Calculated properties

Crystal & Space group & Case & Functional & Volume per atom [Å³/atom] \\
\hline
orthorhombic RuTiZrPb3O9 & Amm2 & - & r2SCAN & 13.2 \\
trigonal CdSb2 & P-3m1 & - & HSE06 & 28.2 \\
monoclinic In2PdBa3 & C2/c & - & r2SCAN & 38.1 \\
HfPtCo2Ni2 & P-4m2 & 2 + 2 superlattice & SevenNet-0 (machine-learned potential) & 12.8 \\
orthorhombic RuY2O6 & Pbca & - & r2SCAN & 12.8 \\
monoclinic AuPtO2 & P2/m & - & SevenNet-0 (machine-learned potential) & 14.6 \\
orthorhombic La3CaO4Se3 & Amm2 & - & r2SCAN & 20.9 \\
orthorhombic In4GaAs4N & Imm2 & - & r2SCAN & 24.3 \\
SrZn4Sn3 & P4/mmm & - & r2SCAN & 23.4 \\
ScZr2Ru2 & Cmcm & - & r2SCAN & 18.2 \\
orthorhombic HgAuCs & Pmma & - & r2SCAN & 37.4 \\
tetragonal ordered GaSb0.5P0.5 & I-42d & - & r2SCAN & 24.1 \\
BaSrAg2P2 & P-3m1 & -2.4% biaxial strain in the (0001) plane & PET-MAD-S 1.6 (machine-learned potential) & 24.0 \\
orthorhombic CuFrO2 & Cmcm & - & r2SCAN & 23.0 \\
monoclinic AuGeAs2 & C2/m & - & r2SCAN+SOC & 20.1 \\
AuCd2Ga & R3m & - & MS-PBEl & 21.6 \\